Calculated properties

1. C$_{30}$H$_{22}$N$_2$ [No. 2]: r2SCAN+rVV10 formation energy 0.04 eV per atom
2. FrRb$_4$I$_5$ (francium rubidium iodide) [No. 166]: r2SCAN+rVV10 formation energy -1.70 eV per atom
3. BaSr6Mg2 [P4/mmm]: DFT-r2SCAN formation energy 0.04 eV per atom
4. SrNiBi2 [C2/m]: r2SCAN+rVV10 formation energy -0.47 eV per atom
5. ZnBeTe$_2$ (zinc beryllium telluride) [No. 122]: HSE06+D3 formation energy -0.48 eV per atom
6. C14 HfAl2 [P63/mmc]: RPBE formation energy -0.43 eV per atom
7. TaS3 [P21/m], no spin: DFT-r2SCAN formation energy -0.93 eV per atom
8. CrAs$_2$ (chromium arsenide) [No. 187]: RPA@r2SCAN formation energy -0.09 eV per atom
9. UCu$_2$As$_2$ (uranium copper arsenide) [No. 164]: DFT-r2SCAN formation energy -0.56 eV per atom
10. Lu$_6$NbO$_{12}$ (lutetium niobium oxide) [No. 148]: DFT-HSE06 formation energy -3.38 eV per atom
11. Zn$_5$CdSe$_4$Te$_2$ [No. 157]: DFT-PBEsol formation energy -0.55 eV per atom
12. Rb2Cu2SeTe [P-6m2]: r2SCAN+D3(BJ) (remark: doubtful: it includes the strain energy of another functional's geometry) formation energy -0.70 eV per atom
13. CuAlS$_{0.214}$Se$_{1.786}$ [No. 122], disordered solid solution: DFT-r2SCAN formation energy -0.77 eV per atom
14. Sr$_5$Bi$_3$F (strontium bismuth fluoride) [No. 140]: r2SCAN+rVV10 formation energy -1.67 eV per atom
15. Ba$_2$SiGeTe$_6$ [No. 2], ordered P-1 structure with 100% unlike-atom pairs: BEEF-vdW (remark: doubtful: it includes the strain energy of another functional's geometry) formation energy -0.73 eV per atom
16. AlMgLi$_2$BTe$_5$ [No. 20]: B3LYP formation energy -0.74 eV per atom
17. ilmenite-type TiNiO$_3$: vdW-DF2 formation energy -2.41 eV per atom; vs observed: formation enthalpy = -287.35 kcal/mol (298 K)
18. Hf-Mn-Zn compound HfMnZn$_2$ [No. 225]: DFT-r2SCAN formation energy -0.15 eV per atom
19. Li3Zn [Pm-3m]: DFT-r2SCAN formation energy -0.06 eV per atom
20. La-Ru-Ga compound LaRuGa [No. 62]: DFT-r2SCAN formation energy -0.56 eV per atom
21. Sr-Mn-Cu compound Sr$_2$Mn$_2$Cu$_{15}$ [No. 166]: DFT-r2SCAN formation energy -0.02 eV per atom
22. GePTe3 [P21/m]: DFT-HSE06 (remark: doubtful: it includes the strain energy of another functional's geometry) formation energy 0.12 eV per atom
23. RbSc$_5$Te$_8$ (rubidium scandium telluride) [No. 12]: DFT-HSE06 formation energy -1.47 eV per atom
24. MoNbSeTe$_3$ [No. 156]: r2SCAN+rVV10 formation energy -0.54 eV per atom